Computed values

* Ca2RhPdN (No. 123): r2SCAN unit cell volume (Z = 1) 92.35 Å³
* FeNi2Cu (P4/mmm): r2SCAN cell volume 44.24 Å³, number of atoms in the cell 4
* Ag3InHfO5 (No. 11): r2SCAN volume of the unit cell (Z = 2) 354.4 Å³
* Li2SnPoO6 (No. 34): r²SCAN+rVV10 volume of the unit cell (Z = 2) 229.6 Å³
* KZrPO5 (No. 15): PBEsol unit cell volume 437.6 Å³, number of formula units Z 4
* MgAu2Sn (No. 123): MS1 cell volume V 74.88 Å³, number of atoms in the cell 4
* ScPt2Ga (No. 194): r2SCAN unit cell volume (Z = 2) 136.5 Å³
* Pd4Zn3 (No. 148): r2SCAN conventional cell volume (hexagonal axes) 592.2 Å³, number of formula units Z 6, volume per atom 14.10 Å³
* Bi2Si2O7 (No. 12): MACE-MPA-0 (machine-learned potential) unit cell volume 314.4 Å³, number of formula units Z 2
* Pt2Mo-type VNi2: vdW-DF3-opt2 cell volume V (Z = 2) 66.81 Å³
* Pt3NiGe2Si2 (No. 6): PBE cell volume (8 atoms) 123.4 Å³, volume per atom 15.43 Å³
* MnFeNiPt2 (No. 8): r2SCAN unit cell volume 136.8 Å³, number of atoms in the cell 10
* LaNiBiH2 (No. 194): r2SCAN cell volume 154.5 Å³, number of atoms in the cell 10
* SnPb3O4 (No. 107): rev-vdW-DF2 unit cell volume (16 atoms) 316.9 Å³, volume per atom 19.81 Å³
* Fr2Na3Br5 (C2/m): PBEsol unit cell volume (Z = 2) 701.7 Å³
* BaSr2Tl3S3Cl3 (No. 8): LDA cell volume (24 atoms) 700.6 Å³, volume per atom 29.19 Å³
* Li3Al2Sb2 (No. 12): PBE cell volume V 304.7 Å³, number of formula units Z 2
* Ni3RhGe2 (No. 26): r2SCAN unit cell volume (12 atoms) 148.2 Å³
* AlB2-type HfB2 (No. 191): rSCAN cell volume V 29.64 Å³, number of atoms in the cell 3
* SrPd2As2 (P4/nmm): PET-OMAD-S (machine-learned potential) volume of the conventional unit cell 195.5 Å³, number of formula units Z 2, volume per atom 19.55 Å³
* LaScAl2O6 (No. 123): PET-OMat-S (machine-learned potential) volume of the conventional unit cell 103.8 Å³, number of formula units Z 1
* Ca2YAl9 (R-3m): r2SCAN unit-cell volume (hexagonal axes) 716.0 Å³, number of atoms in the cell 36
* FePb2TaO6 (Fm-3m): SevenNet-l3i5 (machine-learned potential) (remark: not the ground state) unit cell volume 526.4 Å³, number of atoms in the cell 40, volume per atom 13.16 Å³
* lime (CaO): LDA cell volume V (Z = 4) 104.5 Å³